Calculated properties

## strontium aluminum germanide Sr3Al3Ge2 (space group Cmcm)
r2SCAN results
shear modulus μ: 32.8 GPa
Young's modulus: 79.0 GPa
Poisson's coefficient ν: 0.21
mass density: 3.72 g/cm3
bulk modulus under hydrostatic loading: 44.4 GPa
A_U: 0.14